Calculated properties

compound & space group & system & method & result \\
\hline
CsNiInF₆ & Imma & - & r2SCAN+U & nearest neighbours (Ni–F) 1.96 Å; nearest neighbours (In–F) 2.06 Å; nearest neighbours (Cs–F) 3.05 Å \\
Sr₂PdO₃ & Immm & mobile holes (h⁺) & HSE06 + spin-orbit coupling & highest power factor over relaxation time (300 K) 29 ×10¹⁰ W/(m K² s); highest power factor over relaxation time (600 K) 53 ×10¹⁰ W/(m K² s); highest power factor over relaxation time (900 K) 67 ×10¹⁰ W/(m K² s) \\
A-site-ordered perovskite ErCu₃Fe₄O₁₂ & - & absolute temperature 300 K & r2SCAN+U & frequency below which heat is carried in 100 nm grains (50%) 166 cm-1; frequency below which heat is carried in 100 nm grains (90%) 530 cm-1 \\
PbCdF₆ & P-31c & - & r2SCAN shifted to the HSE06 gap & refractive index at 589 nm (across c) 1.59; refractive index at 589 nm (along c) 1.61 \\